{"compound": "tetragonal strontium hafnium oxide (SrHfO3)", "space_group": "P4/mbm", "experiment": "SrHfO3 (cubic perovskite, Pm-3m): band gap 6.1 eV", "method": "r2SCAN", "Eg (r2SCAN, no SOC) [eV]": 4.31}